Mn1 Ni9 Pt2, (0001)-oriented slab, about 12 Å thick ({111} on the underlying cubic axes), with Fe for the outermost Ni
functional: hybrid DFT (HSE06)
magnetic moment: 1.59 μB/atom